{"compound": "Hf3Rh4Zn", "space_group": "R-3m", "method": "DFT (r2SCAN)", "plasma frequency [eV]": 4.57, "rms Fermi velocity [×10⁵ m/s]": 4.12, "resistivity times mean free path [×10⁻¹⁶ Ω m²]": 10.5, "lowest plasma frequency [eV]": 4.54, "highest plasma frequency [eV]": 4.58, "resistivity times mean free path along best axis [×10⁻¹⁶ Ω m²]": 10.2}
{"compound": "Ta2V3Mo", "space_group": "R-3m", "method": "DFT (r2SCAN)", "states at the Fermi level [per eV per atom]": 0.33}
{"compound": "GaS/BiTeBr vdW heterojunction", "method": "r²SCAN+rVV10", "binding energy [meV/Å²]": 10.8, "spacing [Å]": 3.45, "interface dipole [eV]": -0.0202}
{"compound": "Na2PdF4", "space_group": "P21/c", "system": "(11-1) surface, ending in F over F and F, from the bulk band edges", "method": "hybrid DFT (HSE06)", "surface electron affinity [eV]": 3.32}
{"compound": "BaPd4In6", "space_group": "P-6m2", "method": "DFT (r2SCAN)", "mean Bader charge (Ba) [e]": 1.26, "mean Bader charge (Pd) [e]": -0.80, "mean Bader charge (In) [e]": 0.33}
{"compound": "Y5Ru4Zn", "space_group": "P4/mmm", "method": "DFT (r2SCAN)", "field gradient Vzz (Zn) [×10²¹ V/m²]": -0.70, "field gradient's asymmetry (Zn)": 0.00, "quadrupole coupling size (Zn) [MHz]": 2.07, "highest NQR line (Zn) [MHz]": 0.621}
{"compound": "Sc2Pd5Ge", "space_group": "Pbam", "method": "DFT (r2SCAN)", "permittivity at 633 nm (ε1)": 6.5, "permittivity at 633 nm (ε2)": 21}
{"compound": "Ga2BN3", "space_group": "Imm2", "system": "at p = 5 GPa", "method": "GW (G0W0 from HSE06)", "computed band gap [eV]": 4.54}
{"compound": "Ag5Au4Sn", "space_group": "P-1", "method": "r²SCAN, with independent particles", "film's extinction coefficient k at 193 nm": 1.35, "film's refractive index n at 193 nm": 1.30}
{"compound": "PrTaO4", "space_group": "P21/c", "method": "DFT (r2SCAN)", "hole mass (along b) [m_e]": 3.6, "hole mass (at 7° from [101]) [m_e]": 3.8, "hole mass (at 7° from [10−1]) [m_e]": 5.5}
{"compound": "BaYCuTe2S", "space_group": "Cmcm", "system": "holes in the valence band", "method": "HSE06 with spin–orbit coupling", "highest power factor over relaxation time (with a coefficient of at least 100 microvolt per K, 300 K) [×10¹⁰ W/(m K² s)]": 5.9}
{"compound": "CsYSn4S10", "space_group": "P-1", "method": "r²SCAN+rVV10", "shear modulus [GPa]": 16, "Young's modulus [GPa]": 41}